First-principles data

Q: What does r²SCAN give for AlHfVO6 (P2/c)?
A: The volume of the unit cell is 359.6 Å³ and the number of atoms in the cell is 36.

Q: What does DFT-LDA give for fluorite-type Ga2Pt (Fm-3m, no. 225)?
A: The volume of the unit cell is 203.2 Å³ and the number of formula units Z is 4.